Calculations on K3Be2F7 [P-421m] (NM calculation) with r2SCAN+rVV10 yield an average volume per atom of 16.3 A^3/atom.

Experimentally, PbF4 (I4/mmm) has a density of 6.7 g/cm³ and a cohesive energy of 3.02 eV per atom (heats of formation). Calculations on PbF4 [I41/a] with PBE yield a D_calc of 4.97 g/cm^3, a formation energy with respect to competing phases of -137 meV per atom and a cohesive energy of the solid of 3.34 eV per atom.

Calculations on ScIr3B2 [P6/mmm] with r²SCAN yield a modulus of rigidity (G) of 150 GPa and a modulus of elasticity of 380 GPa.

Calculations on GaAlN2 [R-3m] (+0.8% uniaxial strain along [0001]) with PBEsol yield an elastic stiffness c33 of 582.7 GPa, an elastic stiffness c44 of 140.9 GPa, a strain-induced change in total energy of 0.975 meV per atom, an applied uniaxial stress (σ > 0 for tension) of 4.556 GPa, a ν (Hill average) of 0.208 and an aggregate compressional wave velocity VP of 9.047 km s⁻¹.

Experiment gives SiO2 (α-quartz, P3121) a band gap of 8.9 eV. With GW (G₀W₀@PBE), we obtain for beta-cristobalite SiO2 [I-42d] a calculated energy band gap of 8.93 eV.

Calculations on a sheet of Hf3ZrS8 [P2/m] (1 layer) with PBE+D3(BJ) yield a cleavage energy of 0.40 J m⁻².

With r²SCAN, we obtain for Lu3PbC [Pm-3m] a formation enthalpy of -0.69 eV per atom.

Calculations on Mn3Ag3SbAs2 [P-62m] with r²SCAN yield an average volume per atom of 18.9 A^3/atom.

Calculations on a sheet of BiSbSTe2 [R3m] (2 layers) with PBE+D3(BJ) yield a cleavage energy of 0.45 J m⁻².

Calculations on D022 VAl3 [I4/mmm] with r²SCAN yield an average volume per atom of 14.4 A^3/atom.

Calculations on HgHfO3 [R-3c] with r²SCAN yield a net magnetization of 0.00 μB per atom.

Calculations on La13Sm3Mg4Cu4 [R3m] with PBEsol (remark: 4f levels left out) yield a calculated energy band gap of 0.00 eV.